First-principles data

PET-MAD-S 1.6 (machine-learned potential) run on Mo2SnP [Pmn2_1, No. 31] finished: minimum optical phonon frequency ω_min at the Γ point (imaginary modes negative) = 25.60 cm^-1